DFT results

We ran GGA-PBEsol on Ag1 Te2 Y1 (space group #10) and found that its conventional cell volume is 238.3 Å³ and its number of formula units Z is 2. We ran PET-OMat-S (machine-learned potential) on Hf4CN3 (space group Pm-3m) and found that its conventional cell volume is 95.04 Å³ and its number of formula units Z is 1.